| Formula | Space group | Theory | Result |
|---|---|---|---|
| Cd3ZnS4 | Cm | MACE-MPA-0 (machine-learned potential) | conventional cell volume 394.4 Å³; number of formula units Z 2 |
| CdZnSeTe | Pmm2 | LDA | unit-cell volume (4 atoms) 99.19 Å³ |
| Pd2GaPb3 | Fmm2 | PET-OMAD-S (machine-learned potential) | unit-cell volume (Z = 4) 512.4 Å³ |
| SnSi2O6 | C2 | PBE | cell volume (18 atoms) 267.9 Å³ |